the gadolinium cobalt boride GdCo<sub>3</sub>B<sub>2</sub> (P6/mmm) was studied in r2SCAN, where its crystal density equals 9.09 g cm⁻³, its atomization energy per atom equals 5.46 eV atom⁻¹ and its DOS at the Fermi level equals 0.27 per eV per atom.
Within HSE06, ordered BiBr<sub>1.5</sub>Cl<sub>1.5</sub> (R32) is found to have a calculated VBM–CBM gap of 2.67 eV.
the lithium copper silicide LiCu<sub>2</sub>Si (Fm-3m) was studied in PBEsol, where its formation energy from the elements equals -0.25 eV atom⁻¹.
MgNbB4 (P6/mmm) was studied in r2SCAN, where its net magnetic moment μ equals 0.00 μB/atom.